First-principles data

According to r2SCAN, HfSnO4 (hafnium tin oxide) [Cmmm] has a cell volume per atom of 12.4 Å³/atom.